{"compound": "thallium palladium fluoride Tl2PdF8", "space_group": "#12", "method": "r²SCAN shifted to the HSE06 gap", "refractive index at 589 nm (at 37° from c)": 1.86, "refractive index at 589 nm (along b)": 1.88, "refractive index at 589 nm (at 22° from a)": 2.27}
{"compound": "C2H2CuN3", "space_group": "#2", "method": "r²SCAN+rVV10 shifted to the HSE06 gap", "refractive index at 589 nm (at 40° from a)": 1.69, "refractive index at 589 nm (at 20° from c)": 2.03, "refractive index at 589 nm (at 50° from a)": 2.04}
{"compound": "Sr2CaUS6", "space_group": "P21/c", "method": "r²SCAN+rVV10 shifted to the HSE06 gap", "refractive index at 589 nm (at 20° from a)": 2.59, "refractive index at 589 nm (at 54° from c)": 2.63, "refractive index at 589 nm (along b)": 2.63}
{"compound": "C8H12MnN10O2", "space_group": "#9", "method": "r²SCAN+rVV10 shifted to the HSE06 gap", "refractive index at 589 nm (at 11° from a)": 1.55, "refractive index at 589 nm (along b)": 1.71, "refractive index at 589 nm (at 35° from c)": 1.76}
{"compound": "C7H12Cl6N6O6", "space_group": "#5", "method": "r²SCAN+rVV10 shifted to the HSE06 gap", "refractive index at 589 nm (at 28° from a)": 1.61, "refractive index at 589 nm (at 36° from c)": 1.77, "refractive index at 589 nm (along b)": 1.79}
{"compound": "KLaSiO4", "space_group": "#62", "measured": "KLaSiO4 (hexagonal): refractive index 1.867 (at 589 nm, in the basal plane), refractive index 1.84 (at 589 nm, along c)", "method": "r²SCAN shifted to the HSE06 gap", "refractive index at 589 nm (along a)": 1.80, "refractive index at 589 nm (along b)": 1.77, "refractive index at 589 nm (along c)": 1.79}
{"compound": "rubidium sodium cadmium chloride Rb2NaCdCl5", "space_group": "#36", "method": "r²SCAN+rVV10 shifted to the HSE06 gap", "refractive index at 589 nm (along a)": 1.68, "refractive index at 589 nm (along b)": 1.69, "refractive index at 589 nm (along c)": 1.66}
{"compound": "Hg2Zn2O2(SeO4)2·H2O", "space_group": "#57", "method": "r²SCAN shifted to the HSE06 gap", "refractive index at 589 nm (along a)": 1.94, "refractive index at 589 nm (along b)": 1.93, "refractive index at 589 nm (along c)": 1.86}